First-principles data

monoclinic C28H32ZnO9 (C2) was studied in GW (G0W0 from r2SCAN), where its calculated E_g^dir equals 5.045 eV.